## trigonal MgRuS₂ (magnesium ruthenium sulfide) (space group P-3m1)
r²SCAN results
conventional cell volume: 64.36 Å³
number of atoms in the cell: 4

## HgZnSe2 (space group I-42d)
r2SCAN+rVV10 results
conventional cell volume: 406.7 Å³
number of atoms in the cell: 16
volume per atom: 25.42 Å³

## monoclinic Ba₂LaNbO₆ (barium lanthanum niobium oxide) (space group C2/m)
r2SCAN+D3(BJ)-ATM results
conventional cell volume (20 atoms): 321.5 Å³

## orthorhombic CuLuSrSe₂S (space group Cmc2₁)
PET-OMAD-S (machine-learned potential) results
conventional cell volume (Z = 4): 536.2 Å³
volume per atom: 22.34 Å³

## orthorhombic NaLiMn₃O₇ (sodium lithium manganese oxide) (space group Fmmm)
PBE+U results
conventional cell volume: 1006 Å³
number of atoms in the cell: 96

## CoPt4Pd3Si8 (space group Pm)
GGA-PBEsol results
conventional cell volume (16 atoms): 228.9 Å³

## tetragonal Hf-Mn-Ir compound Hf₅Mn₄Ir (space group P4/mmm)
r²SCAN results
conventional cell volume: 165.9 Å³
number of formula units Z: 1

## monoclinic Cu₃In₂AlO₆ (copper indium aluminum oxide) (space group C2/m)
MACE-MPA-0 (machine-learned potential) results
conventional cell volume (Z = 2): 310.8 Å³

## orthorhombic Ti-Co compound TiCo (space group Pnma)
HISS results
remark: doubtful: it relaxed to a cell whose proportions differ from the given one's by over 8%
conventional cell volume (Z = 4): 101.9 Å³

## tetragonal U₂NBiSe₂ (space group P-4m2)
SevenNet-0 (machine-learned potential) results
conventional cell volume: 131.9 Å³
number of formula units Z: 1

## tetragonal LiAcN (lithium actinium nitride) (space group P4/nmm)
r²SCAN results
conventional cell volume (Z = 2): 142.9 Å³

## rhombohedral NbGe₂Sb (space group R3m)
LDA results
conventional cell volume (hexagonal axes, 12 atoms): 242.0 Å³

## Ga3IO8 (space group P2)
optB86b-vdW results
conventional cell volume: 125.6 Å³
number of atoms in the cell: 12

## tetragonal CsScF₄ (cesium scandium fluoride) (space group I-4m2)
PET-OMAD-S (machine-learned potential) results
conventional cell volume (Z = 2): 244.2 Å³

## orthorhombic ordered In₀.₇₅Ga₀.₂₅P (space group Amm2)
r2SCAN+D3(BJ)-ATM results
conventional cell volume: 385.2 Å³
number of atoms in the cell: 16

## monoclinic ordered SnS₀.₂₅Se₁.₇₅ (space group Pm)
rev-vdW-DF2 results
conventional cell volume: 318.1 Å³
number of atoms in the cell: 12

## tetragonal MgHg₂F₆ (magnesium mercury fluoride) (space group P4₂/mnm)
r²SCAN results
conventional cell volume (18 atoms): 261.7 Å³

## tetragonal ordered MgS₀.₂Te₀.₈ (space group I-4m2)
r2SCAN+D3(BJ) results
conventional cell volume: 612.9 Å³
number of atoms in the cell: 20

## monoclinic Mg-Ir-Zn compound Mg₂Ir₃Zn₆ (space group C2/m)
GGA-PBEsol results
conventional cell volume: 309.4 Å³
number of formula units Z: 2

## tetragonal Ga₂Te₅ (gallium telluride) (space group I4/m)
r2SCAN+D4 results
conventional cell volume: 443.6 Å³
number of formula units Z: 2

## ScPtPdIn (space group F-43m)
GGA-PBEsol results
conventional cell volume: 273.5 Å³
number of formula units Z: 4

## MnFeGaBi (space group Pmn21)
MACE-MPA-0 (machine-learned potential) results
conventional cell volume (Z = 2): 139.0 Å³

## xenotime-type HoAsO₄
r2SCAN+rVV10 results
conventional cell volume (Z = 4): 306.2 Å³

## tetragonal Rb₃W₂N₅ (rubidium tungsten nitride) (space group I4₁)
r²SCAN results
conventional cell volume (Z = 8): 1701 Å³